Simulation summary

Calculations on rubidium gold selenide (RbAuSe) (space group Cmcm) with DD-r2SCANH with spin-orbit coupling yield an offset of the lowest direct gap above the band gap computed with DD-r²SCANH of 0.33 eV. With DD-r2SCANH with spin-orbit coupling, we obtain for MgCdS2 (space group P-4m2) an offset of the lowest direct gap above the band gap computed with DD-r²SCANH of 0.00 eV. With DD-r2SCANH with spin-orbit coupling, we obtain for silver magnesium indium telluride (AgMg2InTe4) (space group I-42m) an offset of the lowest direct gap above the band gap computed with DD-r²SCANH of 0.00 eV.